DFT results

r2SCAN+rVV10 predicts that monoclinic C$_3$H$_5$CdCl$_3$N$_2$ (C2/c) has a V$_{zz}$ at the Cd nucleus of -3.07 ×10²¹ V/m² and an electric field gradient asymmetry η at the cadmium nucleus of 0.59.

DFT-r2SCAN gives tetragonal LaBaO$_2$ (I4$_1$/amd) a plasma energy (minimum over polarisation directions) of 4.47 eV, an intermediate principal plasma energy normalized to the largest of 1, a solar absorptance of a flat surface of 40 %, a visible light transmittance of a film 10 nm thick of 86 %, a Q$_{LSP}$ (−ε′/ε″) at 633 nm of 1.35 and a reflectance at 633 nm of 53 %.

r2SCAN with spin–orbit coupling gives monoclinic Sn$_2$S$_3$ (P2$_1$/m) (remark: The undoped crystal's own electrons and holes change the coefficient by 10 μV/K or more up to 10¹⁸ per cm³ at 600 K and up to 10¹⁹ at 900 K, and the second set's often at heavier doping and lower temperature too. Those values, of which some even have their sign reversed, hang on the gap, and on giving electrons and holes the same relaxation time. r2SCAN usually makes a gap too narrow. HSE06 gives these bands a gap of 0.95 eV) an undoped conductivity-to-relaxation-time ratio in the third most conductive principal direction at 300 K of 2.7e-05 ×10¹⁸ per Ω m s, an undoped conductivity-to-relaxation-time ratio in the third most conductive principal direction at 600 K of 0.020 ×10¹⁸ per Ω m s and an undoped conductivity-to-relaxation-time ratio in the third most conductive principal direction at 900 K of 0.25 ×10¹⁸ per Ω m s.

r2SCAN+rVV10 with HSE06 band edges gives Se-site F (F$_{\mathrm{Se}}$) in tetragonal ordered Cd$_{0.25}$Zn$_{0.75}$Se (P$\bar{4}$m2) (2g (0, 0.5, 0.14), in the defect's most favourable growth limit) (remark: further charges may be stable) a defect formation energy with E$_F$ halfway between the VBM and CBM of 1.15 eV.

r2SCAN+rVV10 gives hexagonal Y$_2$La$_3$Sb$_3$ (P6$_3$/mcm) a V$_{zz}$ at the Sb nucleus of -7.64 ×10²¹ V/m², an electric field gradient asymmetry η at the antimony nucleus of 0.47, a magnitude of e²qQ/h at the Sb site of 100 MHz and a maximum antimony nuclear quadrupole resonance (NQR) frequency of 28.9 MHz.

r2SCAN+rVV10 predicts that Hg2IF (P-421m) has a bulk modulus B of 26 GPa.

DFT-PBEsol predicts that Ru4NiSi5 (C2/m) has a D(E) averaged from about 0.2 eV below to about 0.2 eV above E$_F$ of 0.533 states/eV per atom.

r2SCAN+U gives tetragonal CoSb$_2$O$_4$ (P4$_2$/m) a Co RMS displacement per axis at 298 K of 0.096 angstrom, a Sb RMS displacement per axis at 298 K of 0.104 angstrom and an O RMS displacement per axis at 298 K of 0.120 angstrom.